Task: estimate the derived from displacements and Berry phases for the dielectric response (r²SCAN) result for TiNbVO6 (titanium niobium vanadium oxide) (P2_1).
Answer: mean frequency of the polar vibrations 88 cm⁻¹

Q: What does r²SCAN+rVV10 with HSE06 band edges give for Ba-site K in BaAu2SnS4 (barium gold tin sulfide) (C222_1)?
A: The transition level above valence band (0/-1) is 0.05 eV and the transition level below conduction band (0/-1) is 1.43 eV.

Q: What does BLYP give for C14 Cr2Ti?
A: The bulk modulus is 183 GPa.
When Cr2Ti (P63/mmc) is measured, the bulk modulus is 159 GPa (C14).

Q: What does HSE06 hybrid DFT give for Ti-site Al adjacent to O-site N in anatase TiO2 (remark: Al_Ti–N_O(+6) may not be converged; the host may rearrange around N_O(+7); N_O(+7) may not be converged)?
A: The binding energy (positive if they attract) (Al_Ti(-1) + N_O(+7) → Al_Ti–N_O(+6)) is 1.86 eV.

Q: What does r²SCAN+rVV10 give for TmNa2SbTe4 (P2/m) (remark: 4f levels left out)?
A: The energy above hull is 4 meV/atom, the density is 5.72 g/cm³ and the formation energy with spin-orbit coupling is -1.020 eV/atom.

Q: What does r2SCAN meta-GGA give for Sc5CuAl4 intermetallic (P4/mmm)?
A: The bulk modulus is 82 GPa.

Task: estimate the r2SCAN meta-GGA result for Be2BaSi2O7 (Pnma) (600 K).
Answer: frequency below which heat is carried in 100 nm grains (50%) 185 cm-1 and frequency below which heat is carried in 100 nm grains (90%) 564 cm-1

Q: What does r2SCAN meta-GGA give for La3AlSn3 intermetallic (C2/m)?
A: The net spin moment (with spin-orbit coupling) is 0.47 μB per formula unit.

Q: What does HSE06 hybrid DFT give for CsGaUBr6 (cesium gallium uranium bromide) (P-31c)?
A: The calculated least direct gap is 2.64 eV.

Task: estimate the r2SCAN meta-GGA result for the (001) surface of SrHfV2O8 (strontium hafnium vanadium oxide) (C2/m) (top layer half a plane of Sr, then O).
Answer: outer atoms move out from slab middle (Sr) -0.34 Å

Task: estimate the r2SCAN meta-GGA result for Sm3Ru2Ge2 (Pbcm).
Answer: bulk modulus 101 GPa

Task: estimate the r2SCAN meta-GGA result for SrTb2O4 (strontium terbium oxide) (Pnma) (600 K).
Answer: median speed (heat carriers along the best direction) 2.0 km/s and median lifetime (heat carriers along the best direction) 2.2 ps

Q: What does r2SCAN meta-GGA give for Sc3InO (scandium indium oxide) (Pmmm) (remark: metallic, and in good metals electrons carry most of the heat)?
A: The electronic thermal conductivity by Wiedemann Franz at 300 K is 25 W/(m K), the bulk over shear modulus is 1.95, the longitudinal sound speed is 5.72 km/s, the transverse sound speed is 3.16 km/s, the mean sound speed is 3.52 km/s, the Debye temperature is 400 K and the minimum lattice thermal conductivity is 0.97 W/(m K).

Q: What does r²SCAN+U give for Sr4TaVO8 (strontium tantalum vanadium oxide) (Cmmm)?
A: The hole mass (along b) is 12 m_e, the hole mass (along c) is 24 m_e and the hole mass (along a) is 37 m_e.

Task: estimate the r2SCAN meta-GGA result for Al3P2As (P6_3mc).
Answer: hole mass (harmonic mean over directions) 0.382 m_e

Task: estimate the r2SCAN meta-GGA result for MoPd6Ag intermetallic (P4/mmm).
Answer: elastic constant (C11) 246 GPa, elastic constant (C12) 164 GPa, elastic constant (C13) 152 GPa, elastic constant (C33) 237 GPa, elastic constant (C44) 93.0 GPa and elastic constant (C66) 99.5 GPa

Q: What does rev-vdW-DF2 give for PbAsSe (Pnna)?
A: The volume is 29.5 Å³ per atom.

Q: What does HSE06+SOC give for electrons in SrZrO3 (Pnma)?
A: The Seebeck coefficient at 300 K (doping 1e+18 per cm³) is -489 μV/K, the Seebeck coefficient at 300 K (doping 1e+19 per cm³) is -299 μV/K, the Seebeck coefficient at 300 K (doping 1e+20 per cm³) is -154 μV/K and the Seebeck coefficient at 300 K (doping 1e+21 per cm³) is -62 μV/K.

Q: What does r2SCAN meta-GGA give for Sr2LaTaO6 (strontium lanthanum tantalum oxide) (P2_1/c)?
A: The density is 6.52 g/cm³, the energy above competing phases is 5 meV/atom and the cohesive energy is 6.62 eV/atom.

Task: estimate the r²SCAN+D3(BJ)-ATM+SOC result for h-W2N3.
Answer: density of states within about 0.2 eV of the Fermi level 0.367 states/eV per atom

Q: What does r²SCAN+rVV10 give for the MoN (10-10)/ZnGa2Te4 (100) interface (remark: this method failed a lab check: work of separation)?
A: The work of separation is 1.03 J/m².

Task: estimate the LDA (VWN) result for a sheet of AcFBrI (R3m) (2 layers).
Answer: electron effective mass 0.51 electron masses

Task: estimate the TASK result for CaS2 (calcium sulfide) (C2/c).
Answer: calculated band gap 1.80 eV

Q: What does r2SCAN meta-GGA give for MgRuPdIn intermetallic (F-43m) (under biaxial strain of -1.6% in the (111) plane)?
A: The lattice constant a is 6.301 Å, the density is 9.206 g/cm³, the mean distance to the nearest neighbour is 2.710 Å, the shortest distance from In to its first shell of neighbours is 2.715 Å, the longest distance from In to its first shell of neighbours is 2.770 Å and the strain normal to the (111) plane is 1.085 %.